DFT results

Within DFT (PBEsol), SrCaTi2O6 in Pmc21 is found to have a unit cell volume (20 atoms) of 228.9 Å³.
In2S2Se in R-3m was studied in DFT-LDA, where its unit cell volume (hexagonal axes, Z = 3) equals 329.3 Å³.
Ba3GeO5 in P-43m was studied in SevenNet-l3i5 (machine-learned potential), where its unit cell volume equals 180.0 Å³ and its number of formula units Z equals 1.
the titanium aluminum nitride Ti4Al2N in P-3m1 was studied in SCAN, where its unit cell volume equals 103.3 Å³, its number of atoms in the cell equals 7 and its volume per atom equals 14.76 Å³.
Within DFT (PBEsol), the rhodium nickel phosphide RhNiP in P-62m is found to have a unit cell volume of 104.9 Å³ and a number of atoms in the cell of 9.
Within MACE-MPA-0 (machine-learned potential), orthorhombic indium monosulfide in Pnnm is found to have a unit cell volume of 199.4 Å³ and a number of formula units Z of 4.
Within hybrid DFT (HSE06), the zirconium osmium silicide ZrOsSi in P-62m is found to have a unit cell volume of 141.8 Å³, a number of formula units Z of 3 and a volume per atom of 15.76 Å³.
Mg4SSeTe2 in Amm2 was studied in PET-MAD-S 1.6+D3(BJ) (machine-learned potential), where its unit cell volume (32 atoms) equals 904.3 Å³.
Within PET-OMat-S (machine-learned potential), the indium gallium aluminum arsenide InGa2AlAs4 in Cm is found to have a unit cell volume (16 atoms) of 401.8 Å³.
Within DFT (r2SCAN), the lithium terbium yttrium selenide Li3TbY2Se6 in C2/m is found to have a unit cell volume of 558.0 Å³ and a number of atoms in the cell of 24.
silica (SiO2) in I4/mmm was studied in Vashishta (force field), where its unit cell volume (24 atoms) equals 418.3 Å³.
TiTaS3Se in P3m1 was studied in rVV10, where its unit cell volume equals 122.9 Å³, its number of formula units Z equals 1 and its volume per atom equals 20.48 Å³.
InCsP2S6 in Imm2 was studied in DFT (PBE), where its unit cell volume (Z = 2) equals 632.6 Å³ and its volume per atom equals 31.63 Å³.
Within PET-OMAD-S (machine-learned potential), the cadmium zinc telluride Cd2ZnTe3 in Cc is found to have a unit cell volume (24 atoms) of 768.2 Å³ and a volume per atom of 32.01 Å³.
Within DFT-LDA, AlB3As4 in P-6m2 is found to have a unit cell volume (8 atoms) of 156.8 Å³.
Within PET-OMat-S (machine-learned potential), AlInZn3Se3S3 in P1 is found to have a unit cell volume (Z = 1) of 263.8 Å³ and a volume per atom of 23.98 Å³.